Calculated properties

UNBr (P4/nmm) was studied in r2SCAN+rVV10, where its distance to the convex hull equals 0.0 meV/atom, its atomization energy per atom equals 5.93 eV atom⁻¹, its crystallographic density D_x equals 9.21 g cm⁻³ and its formation energy per atom including spin-orbit coupling equals -1.839 eV atom⁻¹.
Within HSE06+SOC, electrons in BaNi2S4 (P21/m) is found to have a S (600 K, doping 1e+18 cm⁻³) of -650 uV/K, a S (600 K, doping 1e+19 cm⁻³) of -452 uV/K, a S (600 K, doping 1e+20 cm⁻³) of -258 uV/K and a S (600 K, doping 1e+21 cm⁻³) of -94 uV/K.
Na3Ba3Sb2Bi (P-62m) (+3.6% shear strain between [11-20] and [0001]) was studied in GLLB-SC, where its electron effective mass equals 0.25 m₀.
Within DFT-r2SCAN, Ti8PdZn3 (P4/mmm) is found to have an average volume per atom of 16.0 Å^3/atom.
Ruddlesden-Popper Cs₂CdCl₄ was studied in r2SCAN+rVV10, where its rate of change of the band gap with pressure equals 10.6 meV/GPa, its computed dE_g/d ln V equals -0.25 eV, its computed dE_g^dir/d ln V equals -2.52 eV and its bulk modulus of elasticity equals 23.6 GPa.
TbTl (Pm3̄m, cubic) was studied in DFT-r2SCAN, where its σ_abs/V for a small spherical nanoparticle in water at λ = 400–700 nm equals 15 μm²/μm³ and its σ_abs/V for a small spherical nanoparticle in water at λ = 700–1350 nm equals 3.9 μm²/μm³.
Li₂CuNpSe₄ (P2/m, monoclinic) was studied in DFT-r2SCAN, where its distance to the convex hull equals 94 meV/atom, its atomization energy per atom equals 3.82 eV atom⁻¹ and its crystallographic density D_x equals 6.20 g cm⁻³.
Ni15IrZn4 (P4/mmm) was studied in r2SCAN+SOC, where its magnetization due to electron spin equals 0.43 T.